formula & space group & theory & result \\
\hline
Li2EuSiO4 & P3121 & r2SCAN shifted to the HSE06 gap & refractive index n (λ → ∞) 1.75; electronic part of the relative permittivity (εel) 3.05; real part of the complex refractive index at 589 nm 1.80; birefringence in the long-wavelength limit 0.012; birefringence value (Δn) at λ = 589 nm 0.028; E_onset (direct absorption, α = 1/μm) 2.54 eV \\
Na4Sc3InS8 & R-3m & r2SCAN shifted to the HSE06 gap & refractive index n (λ → ∞) 2.36; electronic part of the relative permittivity (εel) 5.56; real part of the complex refractive index at 589 nm 2.53; birefringence in the long-wavelength limit 0.174; birefringence value (Δn) at λ = 589 nm 0.263; E_onset (direct absorption, α = 1/μm) 2.40 eV \\
Ti2Pt2GeSi & Pm & r2SCAN shifted to the HSE06 gap & refractive index n (λ → ∞) 3.88; electronic part of the relative permittivity (εel) 15.0; real part of the complex refractive index at 589 nm 4.72; birefringence in the long-wavelength limit 0.003; birefringence value (Δn) at λ = 589 nm 0.006; E_onset (direct absorption, α = 1/μm) 2.50 eV \\
Li2RaGeS4 & I-42m & r2SCAN shifted to the HSE06 gap & refractive index n (λ → ∞) 2.11; electronic part of the relative permittivity (εel) 4.47; real part of the complex refractive index at 589 nm 2.19; birefringence in the long-wavelength limit 0.003; birefringence value (Δn) at λ = 589 nm 0.005; νd 21 \\
Cs3NaPt2(CN)8·3H2O & C2/c & r2SCAN+rVV10 shifted to the HSE06 gap & refractive index n (λ → ∞) 1.76; electronic part of the relative permittivity (εel) 3.10; real part of the complex refractive index at 589 nm 1.82; birefringence in the long-wavelength limit 0.130; birefringence value (Δn) at λ = 589 nm 0.067; νd 14 \\
RbHgPdF6 & C2 & r2SCAN shifted to the HSE06 gap & refractive index n (λ → ∞) 1.57; electronic part of the relative permittivity (εel) 2.46; real part of the complex refractive index at 589 nm 1.60; birefringence in the long-wavelength limit 0.084; birefringence value (Δn) at λ = 589 nm 0.094; νd 28 \\
CsKAuP & P21/m & r2SCAN+rVV10 shifted to the HSE06 gap & refractive index n (λ → ∞) 2.60; electronic part of the relative permittivity (εel) 6.74; real part of the complex refractive index at 589 nm 3.16; birefringence in the long-wavelength limit 0.496; birefringence value (Δn) at λ = 589 nm 1.128; E_onset (direct absorption, α = 1/μm) 1.68 eV \\
Ba2NiWO6 & Fm-3m & r2SCAN+U shifted to the HSE06 gap & refractive index n (λ → ∞) 2.16; electronic part of the relative permittivity (εel) 4.67; real part of the complex refractive index at 589 nm 2.22; νd 26; E_onset (direct absorption, α = 1/μm) 4.77 eV; computed onset–gap separation (E_onset − E_gap) 0.23 eV \\
RbSrZnCl5 & C2/c & r2SCAN+rVV10 shifted to the HSE06 gap & refractive index n (λ → ∞) 1.61; electronic part of the relative permittivity (εel) 2.60; real part of the complex refractive index at 589 nm 1.63; birefringence in the long-wavelength limit 0.016; birefringence value (Δn) at λ = 589 nm 0.016; νd 47 \\
Ag(NH3)Br & P21/m & r2SCAN+rVV10 shifted to the HSE06 gap & refractive index n (λ → ∞) 1.90; electronic part of the relative permittivity (εel) 3.60; real part of the complex refractive index at 589 nm 1.95; birefringence in the long-wavelength limit 0.032; birefringence value (Δn) at λ = 589 nm 0.037; νd 27 \\
Rb2VS3 & C2/m & r2SCAN+rVV10 shifted to the HSE06 gap & refractive index n (λ → ∞) 2.09; electronic part of the relative permittivity (εel) 4.39; real part of the complex refractive index at 589 nm 2.28; birefringence in the long-wavelength limit 0.292; birefringence value (Δn) at λ = 589 nm 0.462; E_onset (direct absorption, α = 1/μm) 2.17 eV \\
Eu(BH4)2 & Pbcn & r2SCAN shifted to the HSE06 gap & refractive index n (λ → ∞) 1.70; electronic part of the relative permittivity (εel) 2.90; real part of the complex refractive index at 589 nm 1.74; birefringence in the long-wavelength limit 0.031; birefringence value (Δn) at λ = 589 nm 0.036; νd 23 \\
BaAgScSe3 & Cmcm & r2SCAN+rVV10 shifted to the HSE06 gap & refractive index n (λ → ∞) 2.69; electronic part of the relative permittivity (εel) 7.23; real part of the complex refractive index at 589 nm 3.00; birefringence in the long-wavelength limit 0.112; birefringence value (Δn) at λ = 589 nm 0.192; E_onset (direct absorption, α = 1/μm) 2.01 eV \\
TlMnScS3 & Cmcm & r2SCAN shifted to the HSE06 gap & refractive index n (λ → ∞) 2.60; electronic part of the relative permittivity (εel) 6.75; real part of the complex refractive index at 589 nm 2.84; birefringence in the long-wavelength limit 0.113; birefringence value (Δn) at λ = 589 nm 0.193; E_onset (direct absorption, α = 1/μm) 2.69 eV \\
NaPdIO6 & P312 & r2SCAN shifted to the HSE06 gap & refractive index n (λ → ∞) 2.16; electronic part of the relative permittivity (εel) 4.65; real part of the complex refractive index at 589 nm 2.27; birefringence in the long-wavelength limit 0.313; birefringence value (Δn) at λ = 589 nm 0.385; νd 13 \\
Nb3TeICl6 & P3m1 & r2SCAN+rVV10 shifted to the HSE06 gap & refractive index n (λ → ∞) 2.58; electronic part of the relative permittivity (εel) 6.65; real part of the complex refractive index at 589 nm 2.52; birefringence in the long-wavelength limit 0.255; birefringence value (Δn) at λ = 589 nm 0.408; E_onset (direct absorption, α = 1/μm) 1.57 eV \\
RbNa3Cu2As2 & Pm & r2SCAN shifted to the HSE06 gap & refractive index n (λ → ∞) 2.78; electronic part of the relative permittivity (εel) 7.73; real part of the complex refractive index at 589 nm 3.37; birefringence in the long-wavelength limit 0.699; birefringence value (Δn) at λ = 589 nm 1.282; E_onset (direct absorption, α = 1/μm) 1.44 eV \\
Sr2BiAlO6 & P21/c & r2SCAN shifted to the HSE06 gap & refractive index n (λ → ∞) 2.06; electronic part of the relative permittivity (εel) 4.24; real part of the complex refractive index at 589 nm 2.16; birefringence in the long-wavelength limit 0.018; birefringence value (Δn) at λ = 589 nm 0.018; E_onset (direct absorption, α = 1/μm) 2.89 eV \\
C9H15NO & P21 & r2SCAN+rVV10 shifted to the HSE06 gap & refractive index n (λ → ∞) 1.60; electronic part of the relative permittivity (εel) 2.57; real part of the complex refractive index at 589 nm 1.62; birefringence in the long-wavelength limit 0.058; birefringence value (Δn) at λ = 589 nm 0.062; νd 62 \\
Sr2ZnBiP & P21/m & r2SCAN+rVV10 shifted to the HSE06 gap & refractive index n (λ → ∞) 3.23; electronic part of the relative permittivity (εel) 10.5; real part of the complex refractive index at 589 nm 4.05; birefringence in the long-wavelength limit 0.769; birefringence value (Δn) at λ = 589 nm 0.552; E_onset (direct absorption, α = 1/μm) 0.95 eV \\
CsK2AgCl4 & Cmcm & r2SCAN+rVV10 shifted to the HSE06 gap & refractive index n (λ → ∞) 1.63; electronic part of the relative permittivity (εel) 2.65; real part of the complex refractive index at 589 nm 1.65; birefringence in the long-wavelength limit 0.021; birefringence value (Δn) at λ = 589 nm 0.024; νd 42 \\
C11H8O4 & P-1 & r2SCAN+rVV10 shifted to the HSE06 gap & refractive index n (λ → ∞) 1.85; electronic part of the relative permittivity (εel) 3.42; real part of the complex refractive index at 589 nm 1.95; birefringence in the long-wavelength limit 0.642; birefringence value (Δn) at λ = 589 nm 0.805; νd 9.7 \\
PbBOF3 & P21/c & r2SCAN+rVV10 shifted to the HSE06 gap & refractive index n (λ → ∞) 1.76; electronic part of the relative permittivity (εel) 3.09; real part of the complex refractive index at 589 nm 1.78; birefringence in the long-wavelength limit 0.019; birefringence value (Δn) at λ = 589 nm 0.021; νd 50 \\
ZnFeO(AsO4) & P212121 & r2SCAN+U shifted to the HSE06 gap & refractive index n (λ → ∞) 1.90; electronic part of the relative permittivity (εel) 3.60; real part of the complex refractive index at 589 nm 1.96; birefringence in the long-wavelength limit 0.096; birefringence value (Δn) at λ = 589 nm 0.120; νd 19 \\
VWO4 & P-1 & r2SCAN+U shifted to the HSE06 gap & refractive index n (λ → ∞) 2.60; electronic part of the relative permittivity (εel) 6.78; real part of the complex refractive index at 589 nm 2.52; birefringence in the long-wavelength limit 0.226; birefringence value (Δn) at λ = 589 nm 0.581; E_onset (direct absorption, α = 1/μm) 1.37 eV \\
UBr2F & R3m & r2SCAN+rVV10 shifted to the HSE06 gap & refractive index n (λ → ∞) 1.95; electronic part of the relative permittivity (εel) 3.79; real part of the complex refractive index at 589 nm 2.04; birefringence in the long-wavelength limit 0.054; birefringence value (Δn) at λ = 589 nm 0.119; E_onset (direct absorption, α = 1/μm) 2.54 eV \\
Na4CuMo3O12 & P-1 & r2SCAN shifted to the HSE06 gap & refractive index n (λ → ∞) 1.82; electronic part of the relative permittivity (εel) 3.33; real part of the complex refractive index at 589 nm 1.86; birefringence in the long-wavelength limit 0.037; birefringence value (Δn) at λ = 589 nm 0.040; νd 37 \\
NaInZrBr6 & P-31c & r2SCAN+rVV10 shifted to the HSE06 gap & refractive index n (λ → ∞) 2.09; electronic part of the relative permittivity (εel) 4.37; real part of the complex refractive index at 589 nm 2.31; birefringence in the long-wavelength limit 0.022; birefringence value (Δn) at λ = 589 nm 0.048; E_onset (direct absorption, α = 1/μm) 2.50 eV \\
TlAl3S5 & C2/m & r2SCAN shifted to the HSE06 gap & refractive index n (λ → ∞) 2.55; electronic part of the relative permittivity (εel) 6.49; real part of the complex refractive index at 589 nm 2.69; birefringence in the long-wavelength limit 0.030; birefringence value (Δn) at λ = 589 nm 0.047; νd 14 \\
Ba2CaSb2 & P21/c & r2SCAN+rVV10 shifted to the HSE06 gap & refractive index n (λ → ∞) 2.77; electronic part of the relative permittivity (εel) 7.67; real part of the complex refractive index at 589 nm 3.56; birefringence in the long-wavelength limit 0.056; birefringence value (Δn) at λ = 589 nm 0.076; E_onset (direct absorption, α = 1/μm) 1.94 eV \\
CaY2PdO6 & P21/c & r2SCAN shifted to the HSE06 gap & refractive index n (λ → ∞) 2.18; electronic part of the relative permittivity (εel) 4.74; real part of the complex refractive index at 589 nm 2.26; birefringence in the long-wavelength limit 0.040; birefringence value (Δn) at λ = 589 nm 0.038; νd 19 \\
C12H14I2N2 & P21/c & r2SCAN+rVV10 shifted to the HSE06 gap & refractive index n (λ → ∞) 1.97; electronic part of the relative permittivity (εel) 3.88; real part of the complex refractive index at 589 nm 2.59; birefringence in the long-wavelength limit 0.174; birefringence value (Δn) at λ = 589 nm 0.903; E_onset (direct absorption, α = 1/μm) 1.97 eV \\